hexagonal YbZnSn (space group P63mc) | DFT-r2SCAN | imaginary part of the interband dielectric function at 0.5 eV 31 | imaginary part of the interband dielectric function at 0.75 eV 23 | imaginary part of the interband dielectric function at 1 eV 22 | imaginary part of the interband dielectric function at 1.25 eV 16 | imaginary part of the interband dielectric function at 1.5 eV 16 | imaginary part of the interband dielectric function at 2 eV 18
monoclinic ZrZn11Al (space group C2/m) | DFT-r2SCAN | imaginary part of the interband dielectric function at 0.5 eV 45 | imaginary part of the interband dielectric function at 0.75 eV 29 | imaginary part of the interband dielectric function at 1 eV 31 | imaginary part of the interband dielectric function at 1.25 eV 32 | imaginary part of the interband dielectric function at 1.5 eV 33 | imaginary part of the interband dielectric function at 2 eV 36
tetragonal Cu2AuAl (space group I4/mmm) | DFT-r2SCAN | imaginary part of the interband dielectric function at 3 eV 11 | imaginary part of the interband dielectric function at 5 eV 7.5
La2MnCuN (space group P4/mmm) | DFT-r2SCAN | imaginary part of the interband dielectric function at 3 eV 7.7 | imaginary part of the interband dielectric function at 5 eV 7.5
tetragonal La4Pt (space group I4/m) | DFT-r2SCAN | imaginary part of the interband dielectric function at 0.5 eV 75 | imaginary part of the interband dielectric function at 0.75 eV 57 | imaginary part of the interband dielectric function at 1 eV 42 | imaginary part of the interband dielectric function at 1.25 eV 38 | imaginary part of the interband dielectric function at 1.5 eV 33 | imaginary part of the interband dielectric function at 2 eV 22
orthorhombic Hf3Co2Cu (space group Cmmm) | DFT-r2SCAN | imaginary part of the interband dielectric function at 0.5 eV 36 | imaginary part of the interband dielectric function at 0.75 eV 36 | imaginary part of the interband dielectric function at 1 eV 28 | imaginary part of the interband dielectric function at 1.25 eV 19 | imaginary part of the interband dielectric function at 1.5 eV 15 | imaginary part of the interband dielectric function at 2 eV 15
CeRhC2 (space group P43) | DFT-r2SCAN | imaginary part of the interband dielectric function at 0.5 eV 17 | imaginary part of the interband dielectric function at 0.75 eV 8.1 | imaginary part of the interband dielectric function at 1 eV 7.5 | imaginary part of the interband dielectric function at 1.25 eV 10 | imaginary part of the interband dielectric function at 1.5 eV 12 | imaginary part of the interband dielectric function at 2 eV 18
tetragonal VFe2Ni (space group P4/mmm) | DFT-r2SCAN | imaginary part of the interband dielectric function at 3 eV 23 | imaginary part of the interband dielectric function at 5 eV 7.1